Computed values

Task: estimate the r2SCAN result for ordered W0.375Mo0.625 (Imm2, No. 44).
Answer: density ρ 13.60 g cm⁻³, nearest-neighbor distance averaged over all atoms 2.732 Å, lattice parameter a 3.158 Å, b 4.468 Å, unit-cell parameter c 17.85 Å and ⟨d_NN⟩ (W site, 14-fold coordination) 2.916 Å

Q: What does r2SCAN give for ordered SrSn0.5Ge1.5 (Pnma, No. 62)?
A: The theoretical energy band gap is 0.00 eV.

Q: What does LDA give for In2ZrCl6 (P-3m1)?
A: The E_f is -1.57 eV/atom.

Q: What does r²SCAN+rVV10 give for Rb2AgAu3I8 (C2/c, No. 15)?
A: The bulk modulus divided by modulus of rigidity is 2.28, the longitudinal sound velocity v_L is 2.05 km s⁻¹, the transverse wave speed c_T is 1.08 km s⁻¹, the mean sound speed is 1.21 km s⁻¹, the Debye temperature is 109 K and the κ_min is 0.21 W m-1 K-1.

Q: What does r²SCAN+rVV10 give for ordered Bi2Te2.5S0.5 (Cm, No. 8)?
A: The energy above the convex hull is 28 meV per atom, the cohesive energy of the solid is 2.85 eV/atom, the density ρ is 7.44 g cm⁻³ and the formation enthalpy with spin-orbit coupling is -0.189 eV/atom.

Q: What does optB88-vdW give for Ca2Pd2Ag (Immm, No. 71)?
A: The density of states within about 0.2 eV of the Fermi energy is 0.325 states/eV per atom.

Task: estimate the r2SCAN result for Mg2CuIn (Amm2, No. 38).
Answer: ε_2^inter(3 eV) 9.1 and ε_2^inter(5 eV) 2.4

Task: estimate the r²SCAN+rVV10 result for TlPbYBr6 (P-31c).
Answer: electron mass m* in the basal (ab) plane 2.4 m₀ and electron effective mass along c 1.6 m₀

Task: estimate the r²SCAN+U result for BaSr4Fe5O15 (Cmmm, No. 65).
Answer: shear modulus 100 GPa, modulus of elasticity 249 GPa, Poisson's ratio 0.24, density ρ 5.76 g cm⁻³, bulk modulus under hydrostatic loading 161 GPa and elastic anisotropy index Aᵁ 0.08

Task: estimate the r2SCAN result for YPdAgIn (F-43m, No. 216).
Answer: shortest Pd–In distance 2.97 Å, shortest Y–Ag distance 2.97 Å and shortest Y–Pd distance 2.97 Å

Task: estimate the r2SCAN result for Mn22NiC6 (Fm-3m).
Answer: Fermi-level density of states 0.52 per eV per atom

Task: estimate the r2SCAN result for BiZnO3 (P-1, No. 2).
Answer: energy above the convex hull 70 meV per atom, cohesive energy of the solid 3.70 eV/atom, density ρ 8.59 g cm⁻³ and formation enthalpy with spin-orbit coupling -1.152 eV/atom

Q: What does r²SCAN with HSE06 band edges give for a Li_Cd center in Li2CdSiS4 (Pmn2_1, No. 31)?
A: The (0/1-) thermodynamic transition level above the valence band edge is 0.90 eV and the (0/1-) thermodynamic transition level below the conduction band edge is 2.97 eV.

Q: What does r²SCAN+U give for ludwigite-type Ni2MnO2(BO3)?
A: The mean Bader effective charge Q_B of Ni is 1.36 e, the mean Bader effective charge Q_B of Mn is 1.83 e, the mean Bader effective charge Q_B of B is 2.41 e and the mean Bader effective charge Q_B of O is -1.39 e.

Q: What does r2SCAN give for BaY(PO4)2 (C2/m, No. 12)?
A: The magnetization is 0.061 T.

Task: estimate the r²SCAN-L result for Nb3B4 (Immm, No. 71).
Answer: density of states within about 0.2 eV of the Fermi energy 0.301 states/eV per atom

Task: estimate the r²SCAN+rVV10 result for CoGeOS (P4/nmm, No. 129).
Answer: theoretical energy band gap 0.00 eV

Q: What does r2SCAN give for YMgPtAg (F-43m, No. 216)?
A: The shear modulus is 18.6 GPa, the modulus of elasticity is 52.3 GPa, the Poisson's ratio is 0.41, the density ρ is 8.76 g cm⁻³, the bulk modulus under hydrostatic loading is 94.2 GPa and the elastic anisotropy index Aᵁ is 0.11.

Q: What does r2SCAN give for FeNi6Al3 (P2_1/m, No. 11)?
A: The electric field gradient (EFG) V_zz at iron nuclei is -1.10 ×10²¹ V/m² and the EFG asymmetry parameter η at the Fe site is 0.02.

Q: What does HSE06 give for CrTeCl (P3m1)?
A: The theoretical smallest direct band-gap energy E_g,dir is 2.06 eV and the theoretical band gap in the presence of spin-orbit coupling is 0.73 eV.

Q: What does LDA give for stannite Cu2ZnSiTe4?
A: The volume is 25.7 Å³/atom.

Task: estimate the r2SCAN result for Ga(IO3)3 (P63).
Answer: energy separation between the two highest valence bands 0.00 eV

Q: What does r2SCAN give for BeHgGe2P4 (I-4, No. 82)?
A: The min. optical phonon freq. at Γ (imag. as negative) is 76.38 cm⁻¹.

Q: What does r²SCAN+rVV10 give for C16H40As2N2Se6 (P-1)?
A: The theoretical energy band gap is 2.42 eV.